Compound & Symmetry & Method & Result \\
\hline
Gd₂O₂Te (gadolinium oxytelluride) & No. 139 & PET-OMat-S (machine-learned potential) & unit cell volume 199.7 Å³; number of formula units Z 2 \\
Ba1 Ca1 Zn1 & No. 107 & r²SCAN & conventional cell volume (6 atoms) 219.1 Å³ \\
YNiCu & Pmma & TM & conventional cell volume 103.9 Å³; number of formula units Z 2; volume per atom 17.32 Å³ \\
Co3 Ge1 & No. 225 & GGA-PBEsol & conventional cell volume 175.9 Å³; number of formula units Z 4 \\
Ge1 Li2 Mg1 S1 Se3 & No. 1 & GGA-PBEsol & conventional cell volume (8 atoms) 185.2 Å³; volume per atom 23.15 Å³ \\
Cd1 Te4 Zn3 & No. 215 & SevenNet-0 (machine-learned potential) & unit cell volume (8 atoms) 249.1 Å³ \\
Pd1 Rh3 Sb2 & No. 26 & r²SCAN & unit-cell volume 198.1 Å³; number of atoms in the cell 12 \\
C5 N4 & No. 161 & PET-OMat-S+D3(BJ) (machine-learned potential) & unit-cell volume (hexagonal axes, Z = 6) 784.4 Å³ \\
Ho1 Na2 O4 Sc1 & No. 166 & optB86b-vdW & cell volume (hexagonal axes, 24 atoms) 304.3 Å³ \\
TlCdF3 & Pm-3m & r²SCAN & volume of the unit cell (5 atoms) 85.70 Å³; volume per atom 17.14 Å³ \\
Ca4SSe3 & P4/mmm & LDA & conventional cell volume 189.9 Å³; number of formula units Z 1; volume per atom 23.73 Å³ \\
Hf2 Sn1 Zn2 & No. 65 & r2SCAN+rVV10+SOC & unit cell volume (Z = 2) 180.9 Å³ \\
B2 Ca1 Ge1 O6 & No. 167 & r²SCAN & unit cell volume (hexagonal axes) 603.0 Å³; number of atoms in the cell 60; volume per atom 10.05 Å³ \\
Al1 Mn1 Ta1 & No. 63 & r²SCAN & unit cell volume (Z = 8) 358.8 Å³ \\
Ni4 Si1 Sm1 & No. 65 & r²SCAN & unit cell volume 163.0 Å³; number of atoms in the cell 12 \\
Ga6 Ni5 Ru1 & No. 65 & r²SCAN & conventional cell volume 293.8 Å³; number of atoms in the cell 24 \\